Simulation summary

| Compound | Space group | Case | Method | Remark | Result | experimental value |
|---|---|---|---|---|---|---|
| Ta$_2$WReP$_4$ | P$\bar{6}$m2 | - | r²SCAN | - | ab-plane electron-phonon resistivity at 300 K 25.87 uOhm cm; c-axis ρ$_e$-ph at 300 K 34.42 uOhm cm; EPC constant λ 0.371; electron mean free path at 300 K 6.070 nm | - |
| MnP-type NiSi | Pnma | - | r²SCAN | - | formation energy -0.5 eV atom⁻¹ | formation enthalpy = -20.5 kcal/mol (298 K, listed as formation energy) |
| Li3RhNp2Se6 | C2/m | - | r²SCAN | - | nearest-neighbour Rh–Se distance 2.57 angstrom; nearest-neighbour Li–Se distance 2.62 angstrom; nearest-neighbour Np–Se distance 2.88 angstrom | - |
| Y2Ag3Sn | Fmmm | - | r²SCAN | - | ρλ product along the least favorable axis 23.0 ×10⁻¹⁶ Ω m² | - |
| CoTeSe | P2$_1$3 | - | r²SCAN | - | per-atom electron population of the occupied Co(3d) states 7.9; normalized first moment of the occupied Co 3d projected density of states about E$_F$ -2.00 eV; per-atom electron population of the occupied Te(5s) states 1.9; normalized first moment of the occupied Te 5s projected density of states about E$_F$ -12.14 eV; per-atom electron population of the occupied Te(5p) states 4.0; normalized first moment of the occupied Te 5p projected density of states about E$_F$ -4.22 eV | - |
| FeSi$_4$As$_4$ | P1 | - | r²SCAN | signs depend on the cell's orientation | ionic contribution to the Pockels coefficient r$_{53}$ -0.12 pm/V; ionic contribution to the Pockels coefficient r$_{12}$ 0.19 pm/V; ionic contribution to the Pockels coefficient r$_{32}$ 0.20 pm/V; ionic contribution to the Pockels coefficient r$_{62}$ -0.13 pm/V; ionic contribution to the Pockels coefficient r$_{11}$ -0.04 pm/V; ionic contribution to the Pockels coefficient r$_{31}$ 0.12 pm/V | - |
| Ti$_2$Pt$_3$Zn$_2$ | R$\bar{3}$m | - | r²SCAN | - | magnitude of C$_Q$(Zn) 16.9 MHz; highest NQR transition frequency for Zn 5.06 MHz | - |
| Mn$_{13}$Fe$_3$ | Amm2 | - | r²SCAN+DMFT at 600 K with a fixed double counting | - | proportion of states on the magnetic ions at the poorer edge of the DMFT band gap, defined as 0 if the gap is absent or set by a broad band 0.00 %; DMFT lasting moment m averaged over the Mn sites 2.64 μB | - |
| Ba$_2$ScBiO$_6$ | Fm$\bar{3}$m | - | MACE-MPA-0 (machine-learned potential) | - | atomic volume 15 Å³ per atom | - |
| MgGa$_2$ | P6$_3$/mmc | (10$\bar{1}$0)-oriented surface, half a layer of Mg termination above Ga | r²SCAN | - | Mg surface-atom displacement along the outward normal, referenced to the slab center -0.59 angstrom | - |
| Ba$_6$Zn$_6$ZrS$_{14}$ | I4/mcm | T/K = 300 | r²SCAN+rVV10 | - | κ$_L$ 1.2 W/(m·K); lattice thermal conductivity κ$_{pure}$ of isotopically pure material 1.2 W/(m·K); κ$_{lat}$ (grain size 100 nm) 0.94 W/(m·K); phonon thermal diffusivity D$_{ph}$ 0.72 mm²/s; volumetric specific heat at constant volume 1.59 MJ/(m³ K); anharmonic phonon linewidth as a percentage of phonon frequency (weighted by heat capacity) 3.0 | - |
| ZrFeRhIn | F$\bar{4}$3m | - | DFT-LDA | doubtful: it includes the strain energy of another functional's geometry | formation energy -0.4 eV atom⁻¹ | - |
| LaRuP | P2$_1$3 | - | r²SCAN | - | optical absorption per unit volume of a small spherical particle in water between 400 and 700 nm 16 μm²/μm³; optical absorption per unit volume of a small spherical particle in water between 700 and 1350 nm 3.3 μm²/μm³ | - |
| NbRuSi | Ima2 | - | PBEsol+DMFT at 600 K with a fixed double counting, paramagnetic | - | calculated paramagnetic-phase band gap from dynamical mean-field theory 0.0 eV; mass enhancement m*/m from DFT+DMFT 1.15; DMFT electronic specific heat coefficient per formula unit 5.2 mJ/(mol K²); instantaneous local moment from dynamical mean-field theory 1.741 μB; DMFT local moment m$_{loc}$ on long timescales 0.19 μB | band gap = 0 eV (TiFeSi type, oI36, a metal, no gap) |
| 2H-AlN | - | Be$_{\mathrm{Al}}$-Ca$_{\mathrm{Al}}$ complex | HSE | the host may rearrange around Be_Al–Ca_Al(+2); shallow levels aren't counted | highest stable charge state q$_{max}$ 2 e | - |
| ThSe2Cl2 | C2/m | - | MACE-MPA-0+D3(BJ) (machine-learned potential) | without LO-TO splitting | maximum zone-center phonon frequency (no LO-TO splitting) 249 cm^-1 | - |